Calculated properties

PtLa2Te [No. 194] by r²SCAN+rVV10 → mean La Bader volume 23.3 Å³, mean Pt Bader volume 34.7 Å³, mean Te Bader volume 42.3 Å³